Crystal	Symmetry	Case	Theory	Result
Fr2Ti2O5	C2/m, no. 12	at a temperature of 600 K	r²SCAN+U	median speed (heat carriers along the worst direction) 1.5 km/s; median lifetime (heat carriers along the worst direction) 5.4 ps
AlTe	P63/mmc	at 600 K	r²SCAN+rVV10	median speed (heat carriers along the best direction) 1.7 km/s; median lifetime (heat carriers along the best direction) 22 ps
CrPSeS3	C2/m	at 300 K	r²SCAN+rVV10	median speed (heat carriers along the worst direction) 1.4 km/s; median lifetime (heat carriers along the worst direction) 44 ps
Y4N2S3	C2/m, no. 12	at a temperature of 600 K	r2SCAN meta-GGA	median speed (heat carriers along the best direction) 2.4 km/s; median lifetime (heat carriers along the best direction) 7.5 ps
Nd4Si3S12	R3c, no. 161	at a temperature of 300 K	r2SCAN meta-GGA	median speed (heat carriers along the worst direction) 0.70 km/s; median lifetime (heat carriers along the worst direction) 2.3 ps
Sr2YFeO5	Cmc2_1, no. 36	at a temperature of 300 K	r²SCAN+U	median speed (heat carriers along the best direction) 2.1 km/s; median lifetime (heat carriers along the best direction) 3.9 ps
La5O2NS4	C2/m, no. 12	at a temperature of 600 K	r2SCAN meta-GGA	median speed (heat carriers along the best direction) 1.8 km/s; median lifetime (heat carriers along the best direction) 4.1 ps
Bi2Te3	R3m	at 300 K	r²SCAN+rVV10	median speed (heat carriers along the worst direction) 0.89 km/s; median lifetime (heat carriers along the worst direction) 110 ps
InAlSe2	I4/mcm, no. 140	at a temperature of 300 K	r²SCAN+rVV10	median speed (heat carriers along the best direction) 2.3 km/s; median lifetime (heat carriers along the best direction) 3.5 ps
Ba3Co(CN)3	P6_3/m, no. 176	at a temperature of 300 K	r2SCAN meta-GGA	median speed (heat carriers along the worst direction) 1.4 km/s
CaAsP	Pm, no. 6	at a temperature of 300 K	r2SCAN meta-GGA	median speed (heat carriers along the worst direction) 1.9 km/s; median lifetime (heat carriers along the worst direction) 14 ps
open-framework Si (Si24)	-	at a temperature of 300 K	r2SCAN meta-GGA	median speed (heat carriers along the best direction) 3.8 km/s; median lifetime (heat carriers along the best direction) 59 ps
Pt2GaCrO8	Cmmm, no. 65	at a temperature of 300 K	r2SCAN meta-GGA	median speed (heat carriers along the worst direction) 2.5 km/s; median lifetime (heat carriers along the worst direction) 20 ps
BaIn2Se4	I422, no. 97	at a temperature of 600 K	r²SCAN+rVV10	median speed (heat carriers along the worst direction) 1.1 km/s; median lifetime (heat carriers along the worst direction) 8.1 ps
CsH3P2O6	P-1, no. 2	at a temperature of 300 K	r2SCAN meta-GGA	median speed (heat carriers along the worst direction) 0.95 km/s; median lifetime (heat carriers along the worst direction) 2.9 ps
BaMgAsF	P4/nmm, no. 129	at a temperature of 600 K	r2SCAN meta-GGA	median speed (heat carriers along the best direction) 1.5 km/s; median lifetime (heat carriers along the best direction) 3.9 ps
SbB3O6	C2, no. 5	at a temperature of 300 K	r2SCAN meta-GGA	median speed (heat carriers along the best direction) 3.5 km/s
CuVO3F	P-1, no. 2	at a temperature of 600 K	r2SCAN meta-GGA	median speed (heat carriers along the best direction) 2.7 km/s; median lifetime (heat carriers along the best direction) 1.8 ps
MnGeSe3	P21/m	at 300 K	r²SCAN+rVV10	median speed (heat carriers along the best direction) 1.6 km/s; median lifetime (heat carriers along the best direction) 6.6 ps
CrP2O8	C2/c, no. 15	at a temperature of 300 K	r2SCAN meta-GGA	median speed (heat carriers along the best direction) 3.1 km/s; median lifetime (heat carriers along the best direction) 5.3 ps
monoclinic SiAs	-	at a temperature of 600 K	r²SCAN+rVV10	median speed (heat carriers along the worst direction) 0.87 km/s; median lifetime (heat carriers along the worst direction) 37 ps
Na2PdC2	P-3m1, no. 164	at a temperature of 300 K	r2SCAN meta-GGA	median speed (heat carriers along the worst direction) 1.6 km/s
CrSbSe3	P2_1/m, no. 11	at a temperature of 600 K	r²SCAN+rVV10	median speed (heat carriers along the worst direction) 1.3 km/s; median lifetime (heat carriers along the worst direction) 54 ps
LiPbP3O9	P-1	at 300 K	r2SCAN meta-GGA	median speed (heat carriers) 2.1 km/s
W3MoTe2Se6	P-6m2, no. 187	at a temperature of 300 K	r²SCAN+rVV10	median speed (heat carriers along the best direction) 2.1 km/s; median lifetime (heat carriers along the best direction) 49 ps
Mg4P6N12S	I-43m, no. 217	at a temperature of 300 K	r2SCAN meta-GGA	median speed (heat carriers) 4.7 km/s
Ni2PdO4	Cmmm	at 300 K	r²SCAN+U	median speed (heat carriers along the worst direction) 2.9 km/s; median lifetime (heat carriers along the worst direction) 20 ps
Ba2ZnHfS5	Cmc2_1, no. 36	at a temperature of 300 K	r²SCAN+rVV10	median speed (heat carriers along the best direction) 1.6 km/s; median lifetime (heat carriers along the best direction) 9.0 ps
RbAuO2	Cmcm, no. 63	at a temperature of 600 K	r2SCAN meta-GGA	median speed (heat carriers along the best direction) 3.7 km/s; median lifetime (heat carriers along the best direction) 1.1 ps
sillimanite (Al2SiO5)	-	at a temperature of 600 K	r2SCAN meta-GGA	median speed (heat carriers along the best direction) 3.6 km/s; median lifetime (heat carriers along the best direction) 2.9 ps
IrF4	Fdd2, no. 43	at a temperature of 300 K	r2SCAN meta-GGA	median speed (heat carriers along the worst direction) 1.1 km/s; median lifetime (heat carriers along the worst direction) 22 ps
La3NS3	Pnma, no. 62	at a temperature of 600 K	r2SCAN meta-GGA	median speed (heat carriers along the worst direction) 1.3 km/s; median lifetime (heat carriers along the worst direction) 5.7 ps